Simulation summary

AgCu₂NbSe₄ (P-42m), strontium-for-silver substitution (Sr(Ag)); r²SCAN+rVV10 with HSE06 band edges; ZPL for capture of a valence-band hole (initial charge state 0) 1.60 eV; lattice reorganization energy λ (h⁺ capture, initial q = 0) 0.11 eV; avg. phonon energy (h⁺ capture at q = 0) 22 meV; lower-bound estimate of the Huang–Rhys parameter S for hole trapping in charge state 0 5.1; classical barrier ΔE_b for non-radiative hole capture in the 0 charge state 4.88 eV; emission maximum assuming radiative hole capture by a center of charge 0 1.48 eV
ferroelectric orthorhombic HfO₂, yttrium-for-hafnium substitution (Y(Hf)); r²SCAN with HSE06 band edges; no-phonon line energy for electron trapping by the defect in charge state 0 5.28 eV; Franck–Condon shift for electron capture at charge 0 1.11 eV; average phonon energy for electron capture in charge state 0 52 meV; lower limit on the Huang–Rhys factor for electron capture by a center of charge 0 21.2; configuration-coordinate crossing-point barrier for electron capture by the 0 charge state 3.92 eV; PL band maximum ħω_max for radiative capture of a CBM electron in charge state 0 4.17 eV